DFT results

formula & space group & method & result \\
\hline
RuIr & R-3m & PBEsol & unit-cell volume (hexagonal axes, 6 atoms) 82.09 Å³ \\
Sr2CuFeO3S & P4/nmm & r²SCAN & unit cell volume 236.6 Å³; number of atoms in the cell 16; volume per atom 14.79 Å³ \\